First-principles data

| Crystal | Symmetry | System | Theory | Remark | Result |
|---|---|---|---|---|---|
| pseudobrookite magnesium dititanate | - | v_O, Wyckoff position 8f (0, 0.05, 0.11) | r2SCAN with HSE06 band edges | further charges may be stable | luminescence band width at 300 K for capture of a hole by the defect with charge +1 0.71 eV |
| thortveitite (scandium disilicate) | C2/m, monoclinic | - | r²SCAN | - | αV/3 at 1300 K 4.8 10⁻⁶/K |
| Na2AsTe3 | P2_1/c, monoclinic | - | HSE | - | theoretical min. direct gap 1.41 eV |
| Ba2Ir2Zn3Ga | Cm | - | r²SCAN | - | interband ε2 at 3 eV 9.3; interband ε2 at 5 eV 4.1 |
| MgTi8O16 | P1 | - | r2SCAN+U | - | number of electrons in occupied 3d states per Ti atom 1.9; band center ε_3d − E_VBM of occupied Ti states -5.61 eV; number of electrons in occupied 2p states per O atom 5.0; band center ε_2p − E_VBM of occupied O states -5.19 eV |
| Ca2MnInO5 | P2_1, monoclinic | - | r2SCAN+U | - | F_vib including zero-point energy at 50 K 58 meV/atom; F_vib including zero-point energy at 100 K 57 meV/atom; F_vib including zero-point energy at 200 K 47 meV/atom; F_vib including zero-point energy at 298 K 29 meV/atom; F_vib including zero-point energy at 600 K -63 meV/atom; F_vib including zero-point energy at 1000 K -242 meV/atom |
| Pb2Te3 | R-3m, rhombohedral | - | DFT-LDA | - | lowest optical phonon frequency at Γ (imaginary shown as negative) 49.79 cm-1 |
| monolayer PtO2 stacked on monolayer WSe2 | - | - | HSE06 with r2SCAN's spin-orbit shift | - | theoretical band gap of WSe2 1.72 eV; theoretical band gap of PtO2 3.43 eV |